First-principles data

LiZrS2 (R-3m, #166) by r2SCAN+rVV10 => spin polarisation of the current, negative for the minority spin 0.00 %, root-mean-square Fermi velocity 6.05 10⁵ m/s, lowest plasma frequency of any direction 1.79 eV, resistivity times mean free path 16.2 10⁻¹⁶ Ω m², resistivity times mean free path, along the best axis 11.5 10⁻¹⁶ Ω m², resistivity times mean free path, along the worst axis 89.5 10⁻¹⁶ Ω m²
OsAl3 (P6_3/mmc, #194) by DFT-r2SCAN => spin polarisation of the current, negative for the minority spin 0.00 %, lowest plasma frequency of any direction 2.60 eV, highest plasma frequency of any direction 5.39 eV, resistivity times mean free path 16.7 10⁻¹⁶ Ω m², resistivity times mean free path, along the best axis 12.5 10⁻¹⁶ Ω m², resistivity times mean free path, along the worst axis 51.2 10⁻¹⁶ Ω m²
NaNb2O4 (Pbcm, #57) by DFT-r2SCAN => spin polarisation of the current, negative for the minority spin 85 %, lowest plasma frequency of any direction 0.11 eV, highest plasma frequency of any direction 1.32 eV, resistivity times mean free path 117.5 10⁻¹⁶ Ω m², resistivity times mean free path, along the best axis 77.2 10⁻¹⁶ Ω m², root-mean-square Fermi velocity 2.43 10⁵ m/s
Ti3Cu3O (Fd-3m, #227) by DFT-r2SCAN => spin polarisation of the current, negative for the minority spin 7 %, lowest plasma frequency of any direction 2.63 eV, highest plasma frequency of any direction 2.63 eV, resistivity times mean free path 18.0 10⁻¹⁶ Ω m², resistivity times mean free path, along the best axis 18.0 10⁻¹⁶ Ω m², resistivity times mean free path, along the worst axis 18.0 10⁻¹⁶ Ω m²
rock-salt InP (Fm-3m, #225) by DFT-r2SCAN => spin polarisation of the current, negative for the minority spin 0.00 %, lowest plasma frequency of any direction 6.28 eV, highest plasma frequency of any direction 6.28 eV, resistivity times mean free path 10.4 10⁻¹⁶ Ω m², resistivity times mean free path, along the best axis 10.4 10⁻¹⁶ Ω m², resistivity times mean free path, along the worst axis 10.4 10⁻¹⁶ Ω m²